Calculated properties

DFT-r2SCAN predicts that Ca2MgRh4Sb3 [P-4m2] has an imaginary part of the interband dielectric function at 3 eV of 7.9 and an imaginary part of the interband dielectric function at 5 eV of 5.2.

DFT-r2SCAN gives AlNbY [P4/nmm] an imaginary part of the interband dielectric function at 0.5 eV of 41, an imaginary part of the interband dielectric function at 0.75 eV of 37, an imaginary part of the interband dielectric function at 1 eV of 36, an imaginary part of the interband dielectric function at 1.25 eV of 31, an imaginary part of the interband dielectric function at 1.5 eV of 21 and an imaginary part of the interband dielectric function at 2 eV of 16.

r²SCAN+rVV10 gives TaNbCS2 [P3m1] an imaginary part of the interband dielectric function at 3 eV of 13 and an imaginary part of the interband dielectric function at 5 eV of 11.

DFT-r2SCAN predicts that CaCu5-type Co5Th has an imaginary part of the interband dielectric function at 3 eV of 14 and an imaginary part of the interband dielectric function at 5 eV of 8.7.